Simulation summary

r2SCAN meta-GGA gives the rubidium niobium fluoride Rb2NbF6 (space group P-3m1, trigonal) a K0 of 30 GPa.